First-principles data

- trigonal Bi4PbTe7 (P-3m1): rev-vdW-DF2 unit cell volume 415.8 Å³, number of atoms in the cell 12, volume per atom 34.65 Å³